Calculated properties

- AlIn2P3 [I-4m2]: AMSET without the carriers' screening of phonons (r2SCAN's bands fitted to HSE06's, with spin-orbit coupling) relative contribution of polar optical phonons to electron scattering in the pure crystal at 900 K 92 %, AMSET peak σS² along the most favourable axis divided by σS² along the least favourable axis at equal n-type doping and 900 K 2.3, maximum n-type power factor along the best axis at 900 K (AMSET) 52.3 μW/(cm K²), n-type electrical conductivity from AMSET at a carrier density of 10¹⁹ cm⁻³ and T = 900 K 107 S/cm, electron mobility at n = 10¹⁹ cm⁻³ and 900 K (AMSET) 67 cm²/Vs